{"compound": "Na2Ce2TiSiO6(CO3)2", "space_group": "P-1, triclinic", "method": "r²SCAN+U", "nearest-neighbour C–O distance [Å]": 1.26, "nearest-neighbour Si–O distance [Å]": 1.62, "nearest-neighbour Ti–O distance [Å]": 1.93, "nearest-neighbour Na–O distance [Å]": 2.22, "nearest-neighbour Ce–O distance [Å]": 2.40}